Computed values

Calculations on InAl8 in I4/mmm with SevenNet-0 (machine-learned potential) yield a unit-cell volume (18 atoms) of 317.8 Å³.

With r2SCAN+rVV10, we obtain for BaAuC6 in Immm a unit-cell volume (128 atoms) of 1970 Å³ and a volume per atom of 15.39 Å³.

Calculations on LuTe in P4/nmm with PBEsol yield a unit-cell volume (4 atoms) of 104.1 Å³.

With Stillinger-Weber (force field), we obtain for Cd4HgSeTe4 in Cm a unit-cell volume of 651.6 Å³, a number of atoms in the cell of 20 and a volume per atom of 32.58 Å³.

Calculations on Ca2NiAlO5 in Ima2 with r2SCAN yield a unit-cell volume (36 atoms) of 412.6 Å³.

With HSE06, we obtain for Rh2O3 in Ia-3 a unit-cell volume of 857.6 Å³ and a number of atoms in the cell of 80.

With vdW-DF2, we obtain for Hf3Pd4Si4 in Immm a unit-cell volume (Z = 2) of 378.3 Å³.

Calculations on Na2MgGeS4 in I-42m with PET-MAD-S 1.6 (machine-learned potential) yield a unit-cell volume (16 atoms) of 329.5 Å³.

With r2SCAN, we obtain for Cs2NaScH6 in Fm-3m a unit-cell volume of 729.6 Å³, a number of atoms in the cell of 40 and a volume per atom of 18.24 Å³.

With r2SCAN, we obtain for YMgAl in P-62m a unit-cell volume of 213.6 Å³ and a number of atoms in the cell of 9.

Calculations on (H3O)BeAsO4 in P1 with r2SCAN yield a unit-cell volume (10 atoms) of 94.90 Å³.

With PBEsol, we obtain for CaLa2SnO in P4/mmm a unit-cell volume of 120.0 Å³ and a number of atoms in the cell of 5.